Simulation summary

cubic ZrFe2Sn (Fm-3m), same cell size and shape as ZrRu2Sn
functional: PBEsol+DMFT
electronic specific heat coefficient: 4.408 mJ/(mol K²)

monoclinic MgMnSi2O6 (C2/c)
functional: r2SCAN+U
vibrational contribution to the entropy at 50 K: 7 J/(mol K)
vibrational contribution to the entropy at 100 K: 32 J/(mol K)
vibrational contribution to the entropy at 200 K: 96 J/(mol K)
vibrational contribution to the entropy at 298 K: 155 J/(mol K)
vibrational contribution to the entropy at 600 K: 291 J/(mol K)
vibrational contribution to the entropy at 1000 K: 408 J/(mol K)

monoclinic MgAu2F8 (P2_1/c)
functional: DFT-r2SCAN
heat capacity C_v at 50 K: 58 J/(mol K)
heat capacity C_v at 100 K: 119 J/(mol K)
heat capacity C_v at 200 K: 190 J/(mol K)
heat capacity C_v at 298 K: 226 J/(mol K)
heat capacity C_v at 600 K: 260 J/(mol K)
heat capacity C_v at 1000 K: 268 J/(mol K)

hexagonal ZrV6Ge6 (P6/mmm)
functional: DFT-r2SCAN
formation energy relative to the convex hull: 0.0 meV atom⁻¹
cohesive energy (E_coh): 4.87 eV per atom
DOS(E_F): 0.41 per eV per atom
γ_band: 12.5 mJ/(mol K²)
D_calc: 7.13 g cm⁻³

tetragonal VRh4Pt4 (I4/mmm)
functional: PBEsol+DMFT
electronic specific heat coefficient: 19.431 mJ/(mol K²)

KLiUSe3 (P21/m)
functional: r2SCAN+rVV10
formation energy relative to the convex hull: 22 meV atom⁻¹
cohesive energy (E_coh): 4.31 eV per atom
DOS(E_F): 0.43 per eV per atom
γ_band: 6.00 mJ/(mol K²)
D_calc: 5.11 g cm⁻³
formation energy with SOC: -1.538 eV per atom

Fe2Sb (I4/mmm)
functional: DFT-r2SCAN
formation energy relative to the convex hull: 31 meV atom⁻¹
cohesive energy (E_coh): 3.93 eV per atom
DOS(E_F): 0.43 per eV per atom
γ_band: 3.06 mJ/(mol K²)
D_calc: 7.88 g cm⁻³
formation energy with SOC: 0.034 eV per atom

tetragonal PdNi2Al (P4/mmm)
functional: PBEsol+DMFT
electronic specific heat coefficient: 22.228 mJ/(mol K²)

rhombohedral La4AsTe3 (R-3m)
functional: r2SCAN+rVV10
formation energy relative to the convex hull: 7 meV atom⁻¹
cohesive energy (E_coh): 5.31 eV per atom
DOS(E_F): 0.50 per eV per atom
γ_band: 9.36 mJ/(mol K²)
D_calc: 6.45 g cm⁻³
formation energy with SOC: -1.865 eV per atom

tetragonal CrFe2Ni (I4/mmm)
functional: DFT-r2SCAN
formation energy relative to the convex hull: 90 meV atom⁻¹
cohesive energy (E_coh): 4.34 eV per atom
DOS(E_F): 0.54 per eV per atom
γ_band: 5.12 mJ/(mol K²)
D_calc: 7.86 g cm⁻³

monoclinic CoPtSe4 (P2/m), 2D form, 3-layer slab
functional: PBEsol+DMFT
electronic specific heat coefficient: 9.426 mJ/(mol K²)

monoclinic Ti8CN2 (C2/m)
functional: DFT-r2SCAN
formation energy relative to the convex hull: 100 meV atom⁻¹
cohesive energy (E_coh): 5.88 eV per atom
DOS(E_F): 0.70 per eV per atom
γ_band: 18.1 mJ/(mol K²)
D_calc: 4.69 g cm⁻³

orthorhombic NbB4 (Immm)
functional: PBEsol+DMFT
electronic specific heat coefficient: 3.745 mJ/(mol K²)

monoclinic Ba2PtAu6Bi (C2/m)
functional: DFT-r2SCAN
formation energy relative to the convex hull: 107 meV atom⁻¹
cohesive energy (E_coh): 3.75 eV per atom
DOS(E_F): 0.33 per eV per atom
γ_band: 7.8 mJ/(mol K²)
D_calc: 11.73 g cm⁻³
formation energy with SOC: -0.471 eV per atom

trigonal CaBe2As2 (P-3m1)
functional: DFT-r2SCAN
heat capacity C_v at 50 K: 18.5 J/(mol K)
heat capacity C_v at 100 K: 52.5 J/(mol K)
heat capacity C_v at 200 K: 91.5 J/(mol K)
heat capacity C_v at 298 K: 107.0 J/(mol K)
heat capacity C_v at 600 K: 120.0 J/(mol K)
heat capacity C_v at 1000 K: 123.0 J/(mol K)

tetragonal VNi9Sn2 (P4/mmm)
functional: DFT-r2SCAN
formation energy relative to the convex hull: 6 meV atom⁻¹
cohesive energy (E_coh): 4.58 eV per atom
DOS(E_F): 0.39 per eV per atom
γ_band: 11.0 mJ/(mol K²)
D_calc: 9.44 g cm⁻³
formation energy with SOC: -0.158 eV per atom